First-principles data

Task: estimate the PBE result for BaHf2O5 (Cmmm).
Answer: unit-cell volume 230.6 Å³ and number of formula units Z 2